{"formula": "Na2BaGeTe4", "sg": "I-42m", "xc": "r2SCAN+rVV10", "total spin moment per formula unit [μB]": 0.00}
{"formula": "LiMg2Ni", "sg": "Fm-3m", "xc": "r²SCAN", "net moment per formula unit [μB]": 0.00}
{"formula": "MgGe2Bi2", "sg": "R-3m", "xc": "r2SCAN+rVV10", "net magnetic moment per f.u. [Bohr magnetons]": 0.00}
{"formula": "IrIn4", "sg": "P4/mmm", "xc": "r²SCAN", "total magnetic moment [μB per formula unit]": 0.00}
{"formula": "LaRhGe2", "sg": "Cmcm", "xc": "r2SCAN+rVV10", "total spin moment per formula unit [μB]": 0.00}
{"formula": "alpha-dicobalt silicide", "xc": "GGA-PBEsol", "net moment per formula unit [μB]": 0.42}
{"formula": "PdBi3", "sg": "C2/c", "xc": "r²SCAN", "magnetic moment [μB/formula unit]": 0.00}
{"formula": "Co3NiCu4", "sg": "Fmm2", "xc": "r²SCAN", "remark": "another spin order may be lower", "magnetic moment [μB/formula unit]": 6.20}
{"formula": "MnSi2 (manganese disilicide)", "sg": "Fm-3m", "xc": "r²SCAN", "remark": "another spin order may be lower", "magnetic moment [μB per formula unit]": 2.16}
{"formula": "Ni4Zn", "sg": "R-3m", "xc": "GGA-PBE", "remark": "doubtful; other calculations of this phase find no net moment", "net moment [μB/formula unit]": 1.71}
{"formula": "Cs5CuAs2", "sg": "R-3m", "xc": "r2SCAN+rVV10", "magnetic moment per formula unit [μB]": 0.00}
{"formula": "ZnBe3Se4", "sg": "I-42m", "xc": "r2SCAN+rVV10", "total spin moment [μB/formula unit]": 0.00}
{"formula": "MgNiO2", "sg": "P-3m1", "xc": "revPBE", "remark": "another spin order may be lower", "total spin moment [μB per formula unit]": 2.0}
{"formula": "Y3RuSb4", "sg": "P4/nmm", "xc": "r2SCAN+rVV10", "magnetic moment [μB/formula unit]": 0.00}
{"formula": "Pd2HgSn3", "sg": "R3m", "xc": "r²SCAN", "magnetic moment [μB/formula unit]": 0.00}
{"formula": "FeCo4Pd6Cu", "sg": "Pmm2", "xc": "GGA-PBEsol", "remark": "another spin order may be lower", "net magnetic moment [μB/formula unit]": 12.56}
{"formula": "TmCuGaO4", "sg": "R3m", "xc": "r²SCAN", "remark": "4f moments left out; the magnetic order is undecided", "net moment per formula unit [μB]": 1.00}
{"formula": "FePd2Zn", "sg": "P4/mmm", "xc": "WC", "net magnetic moment [μB/formula unit]": 3.36}
{"formula": "RbIrO2", "sg": "R-3m", "xc": "r²SCAN", "total magnetic moment [μB per formula unit]": 0.00}
{"formula": "Ca2Ir3O8", "sg": "R-3m", "xc": "r²SCAN", "net moment per formula unit [μB]": 0.99}
{"formula": "RbIrF6 (rubidium hexafluoroiridate(V))", "sg": "R-3m", "xc": "DFT-LDA", "remark": "other calculations of this phase find no net moment", "total spin moment per formula unit [μB]": 2.0}
{"formula": "TlPaSe3", "sg": "Pm-3m", "xc": "r2SCAN+rVV10", "net magnetic moment per f.u. [Bohr magnetons]": 0.00}
{"formula": "Hf5Si3", "sg": "P6_3/mcm", "xc": "GGA-PBEsol", "magnetic moment [μB/formula unit]": 0.00}
{"formula": "Ag3AsS4 (silver thioarsenate)", "sg": "I-42m", "xc": "HSE", "net magnetic moment [μB per formula unit]": 0.00}
{"formula": "MnGe2Cr2O6", "sg": "Pnnm", "xc": "r²SCAN", "remark": "another spin order may be lower", "total spin moment per formula unit [μB]": 3.00}
{"formula": "half-Heusler MnNiSb", "sg": "F-43m", "xc": "r2SCAN0", "total magnetic moment per formula unit [μB]": 4.16}
{"formula": "CoNiPdPt", "sg": "I-4m2", "xc": "r²SCAN", "net magnetic moment per f.u. [Bohr magnetons]": 3.86}
{"formula": "Nb4Au", "sg": "I4/m", "xc": "r²SCAN", "net moment [μB/formula unit]": 0.00}
{"formula": "Ce4C2IBr4", "sg": "C2/m", "xc": "r2SCAN+rVV10", "magnetic moment per formula unit [μB]": 0.28}
{"formula": "Ce2Mn9Fe8", "sg": "R-3m", "xc": "r²SCAN", "magnetic moment [μB per formula unit]": 3.64}
{"formula": "SrIrPb2", "sg": "Cmcm", "xc": "rev-vdW-DF2", "net magnetic moment per f.u. [Bohr magnetons]": 0.00}
{"formula": "CoNi3Cu8", "sg": "Pm-3m", "xc": "AM05", "remark": "another spin order may be lower", "net moment per formula unit [μB]": 1.27}